DFT results

According to the RPA on the volume (on r2SCAN's orbitals), Ca$_3$VO$_6$ [R-3] has a volume in the random-phase approximation of 13.57 Å^3/atom.